DFT results

[r2SCAN, without spin-orbit coupling, over all directions] MgHf7O6N6 (Pa-3): electron effective mass = 0.60 m_e
[DFT-r2SCAN] trigonal GeSi3O (#143), (0001)-oriented surface (remark: may be polar): surface energy = 1.54 J/m2
[r2SCAN+D3(BJ)] hexagonal PdBaO3 (#182), on the lattice of CaPdO3: lowest optical phonon at the zone centre (negative if imaginary) = -193.9 cm⁻¹, mean electronic relative permittivity = 5.837, long-wavelength refractive index (mean over directions) = 2.416, birefringence (extraordinary less ordinary index) = 0.674
[r2SCAN+rVV10] melt-quenched amorphous Hf-Zr-Sr-O-N (cation ratio Hf:Zr:Sr = 56:36:8, N/(N+O) = 0.45) (remark: a learned potential made the glass): density = 7.944 g/cm³, Young's modulus = 145.699 GPa, mean coordination of the cations = 5.920, mean bond length = 2.184 Å, formation energy = -2.729 eV/atom